Computed values

r²SCAN+rVV10 run on Sr6NiIr [C2/m, no. 12] finished: ρλ product along the least favorable axis = 58.5 ×10⁻¹⁶ Ω m², transport spin polarization = 1 %
r²SCAN run on Ca3RuGa3Ge2 [P-62m] finished: rigidity modulus = 38.2 GPa, elastic modulus = 97.0 GPa, lateral contraction ratio ν = 0.27, theoretical density = 5.31 g/cm3, bulk modulus B = 69.5 GPa, universal anisotropy index (5G_V/G_R + K_V/K_R − 6) = 0.63
r²SCAN+rVV10 run on MgI2/MoSi2N4 van der Waals heterostructure finished: interface binding energy = 13.3 meV/Å^2, vertical distance between the layers = 3.58 angstrom, interface dipole Δ = 0.0392 eV
r²SCAN run on YMgB4 [Cmmm] finished: volume per atom = 10.8 A^3/atom
r²SCAN with HSE06 band edges run on Al6C3N2 [R-3m, no. 166], N_Al, Wyckoff position 6c at (0, 0, 0.19), growth conditions giving the defect its lowest formation energy (remark: further charges may be stable) finished: formation energy with the Fermi level at midgap = 6.32 eV
r²SCAN run on cristobalite-type AlPO4 [I-4, no. 82], +1.5% strain applied along the [100] axis finished: lowest optical-branch frequency at the BZ center (negative for an imaginary mode) = 112.8 cm^-1
HSE06 run on Ti2WPd [P4/mmm] finished: lowest optical-branch frequency at the BZ center (negative for an imaginary mode) = 121.2 cm^-1
r²SCAN run on Ta2PtAl3 [R-3m, no. 166], with the lattice vectors of Ta2CoAl3 finished: electrical resistivity at 300 K = 14.7 micro-ohm cm
r²SCAN+rVV10 and r²SCAN run on MgGa2Te3Se [P1, no. 1] (remark: signs depend on the cell's orientation) finished: piezoelectric stress coefficient e11 = -0.01 C/m2, piezoelectric stress coefficient e12 = -0.01 C/m2, piezoelectric stress coefficient e13 = -0.02 C/m2, piezoelectric stress coefficient e14 = -0.07 C/m2, piezoelectric stress coefficient e15 = -0.03 C/m2, piezoelectric stress coefficient e16 = 0.01 C/m2
r²SCAN+U run on MnV4O12 [C2, no. 5], T/K = 300 finished: phonon thermal conductivity in the b direction inside one 100 nm grain = 1.1 W/m-K
r²SCAN run on Cr2C [P-3m1, no. 164] finished: electron occupation of the 3d subshell per chromium atom = 5.0, normalized first moment of the occupied Cr 3d projected density of states about E_F = -2.51 eV, electron occupation of the 2p subshell per carbon atom = 3.2, normalized first moment of the occupied C 2p projected density of states about E_F = -5.02 eV
HSE06+D3(BJ) run on SnPt2S4Se2 [P3m1, no. 156], -1.5% strain applied along the [1-100] axis finished: lowest optical-branch frequency at the BZ center (negative for an imaginary mode) = 30.15 cm^-1